When dinitrogen tetraoxide (N2O4) (P2_1/c) is calculated with r2SCAN, the r2SCAN gap without the coupling is 2.95 eV.
When BiBr2F (Immm) is calculated with r2SCAN, the r2SCAN gap without the coupling is 3.03 eV.
When HP2-silicon(IV) sulfide is calculated with r2SCAN, the r2SCAN gap without the coupling is 3.18 eV.
We ran r2SCAN on Ag3IF2 (C2/m) and found that its r2SCAN gap without the coupling is 1.12 eV.
We ran r2SCAN on KRbSiS3 (C2/m) and found that its r2SCAN gap without the coupling is 3.18 eV.
We ran r2SCAN on CuMgP (Pnma) and found that its r2SCAN gap without the coupling is 0.21 eV.
When Pb3Cd3(BO3)4 (P63/m) is calculated with r2SCAN, the r2SCAN gap without the coupling is 3.05 eV.
When Tl3Cs2Cl5 (C2/m) is calculated with r2SCAN, the r2SCAN gap without the coupling is 3.19 eV.
We ran r2SCAN on CeH2CP2O6 (C2/m) and found that its r2SCAN gap without the coupling is 1.60 eV.
When C18H18O5 (C2) is calculated with r2SCAN, the r2SCAN gap without the coupling is 3.03 eV.
We ran r2SCAN on LiSiBS4 (I-4) and found that its r2SCAN gap without the coupling is 3.46 eV.
We ran r2SCAN on C26H26BrN3O3 (P1) and found that its r2SCAN gap without the coupling is 2.41 eV.